{"formula": "α-MnAs", "sg": "P6_3/mmc, no. 194", "xc": "r2SCAN+D3", "total magnetic moment per formula unit [Bohr magnetons]": 3.6}
{"formula": "GeS", "sg": "Pmmn", "xc": "r2SCAN+rVV10", "net magnetic moment [μB per formula unit]": 0.00}
{"formula": "SnGeTe2", "sg": "Pm", "xc": "r2SCAN+rVV10", "total magnetic moment [μB per formula unit]": 0.00}
{"formula": "perovskite TiFeO3", "xc": "r2SCAN+U", "magnetic moment per formula unit [μB]": 0.00}
{"formula": "PuCs2Br5Cl", "sg": "I4mm, no. 107", "xc": "r2SCAN+rVV10", "magnetic moment [μB/formula unit]": 0.00}
{"formula": "intermetallic EuGd3Al4", "sg": "I4/mmm, no. 139", "xc": "DFT-PBE", "net moment [μB/formula unit]": 0.28}
{"formula": "strontium hafnium tantalum nitride (SrHf2Ta2N5)", "sg": "R-3m, no. 166", "xc": "DFT (r2SCAN)", "magnetic moment per formula unit [μB]": 0.00}
{"formula": "LaRhGeO", "sg": "P4/nmm", "xc": "DFT (r2SCAN)", "total spin moment per formula unit [μB]": 0.00}
{"formula": "intermetallic La2TiAu3Al4", "sg": "P-4m2, no. 115", "xc": "DFT (r2SCAN)", "magnetic moment [μB per formula unit]": 0.00}
{"formula": "NiMgGe3As4", "sg": "P2_1, no. 4", "xc": "r2SCAN+rVV10", "magnetic moment [μB/formula unit]": 0.00}
{"formula": "CoAs2O6", "sg": "P-31m, no. 162", "xc": "r2SCAN+U", "magnetic moment [μB/formula unit]": 0.00}
{"formula": "yttrium scandium chromium oxide (Y8Sc7CrO24)", "sg": "P-1, no. 2", "xc": "r2SCAN0", "remark": "the magnetic order is undecided", "net moment [μB/formula unit]": 3.00}
{"formula": "Y2ZnGe", "sg": "I-4m2", "xc": "BEEF-vdW", "total magnetic moment per formula unit [Bohr magnetons]": 0.5}
{"formula": "ThNb2Ge2C", "sg": "P4/mmm", "xc": "r2SCAN+rVV10", "total magnetic moment per formula unit [μB]": 0.00}
{"formula": "Ge2MnTe4", "sg": "C2/m, no. 12", "xc": "DFT-PBEsol", "remark": "another spin order may be lower", "magnetic moment [μB per formula unit]": 3.33}
{"formula": "SbTeSe4", "sg": "P2/m, no. 10", "xc": "r2SCAN+D4", "net magnetic moment [μB/formula unit]": 0.00}
{"formula": "TiMg2SiO6", "sg": "R-3, no. 148", "xc": "DFT (r2SCAN)", "total magnetic moment per formula unit [Bohr magnetons]": 0.00}
{"formula": "Bi2MgO6", "sg": "P42/mnm", "xc": "DFT (r2SCAN)", "magnetic moment per formula unit [μB]": 0.00}
{"formula": "intermetallic NiFe", "sg": "P2/m, no. 10", "xc": "DFT-PBE", "remark": "another spin order may be lower", "total spin moment [μB per formula unit]": 3.25}
{"formula": "scandium cobalt antimonide (Sc2CoSb4)", "sg": "P-4m2, no. 115", "xc": "DFT-PBE", "M_tot [μB per formula unit]": 0.25}
{"formula": "intermetallic Co14NiPt", "sg": "Amm2, no. 38", "xc": "DFT (r2SCAN)", "magnetic moment [μB per formula unit]": 26.11}
{"formula": "thorium hafnium tin oxide (ThHfSnO6)", "sg": "Pna2_1, no. 33", "xc": "DFT (r2SCAN)", "net moment per formula unit [μB]": 0.00}
{"formula": "molybdenum manganese arsenide (MoMnAs)", "sg": "P4/nmm, no. 129", "xc": "DFT (LDA)", "remark": "not the ground state", "magnetic moment [μB/formula unit]": 2.37}
{"formula": "intermetallic Hf4In5Al", "sg": "P4/m, no. 83", "xc": "DFT (r2SCAN)", "total magnetic moment [μB/formula unit]": 0.00}
{"formula": "yttrium tungsten oxide (Y2WO6)", "sg": "P4_2/mnm, no. 136", "xc": "DFT (r2SCAN)", "total magnetic moment [μB/formula unit]": 0.00}
{"formula": "zirconium carbide (Zr3C2)", "sg": "R-3m, no. 166", "xc": "r2SCAN+rVV10", "magnetic moment per formula unit [μB]": 0.00}
{"formula": "potassium bismuth oxide (K6Bi2O)", "sg": "C2/c, no. 15", "xc": "r2SCAN+rVV10", "magnetic moment [μB per formula unit]": 0.00}
{"formula": "Cr2MoAg12", "sg": "I4/m", "xc": "DFT (LDA)", "remark": "another spin order may be lower", "total magnetic moment [μB per formula unit]": 7.98}
{"formula": "titanium tantalum boride (Ti2TaB4)", "sg": "Imm2, no. 44", "xc": "DFT (r2SCAN)", "magnetic moment per formula unit [μB]": 0.00}
{"formula": "HfZr12Al3", "sg": "P4/mmm", "xc": "DFT (r2SCAN)", "total magnetic moment per formula unit [Bohr magnetons]": 0.00}
{"formula": "intermetallic SrCdBi2", "sg": "I4/mmm, no. 139", "xc": "DFT (r2SCAN)", "total magnetic moment [μB per formula unit]": 0.00}
{"formula": "intermetallic Y6Co2In", "sg": "Immm, no. 71", "xc": "DFT (r2SCAN)", "total spin moment [μB per formula unit]": 0.38}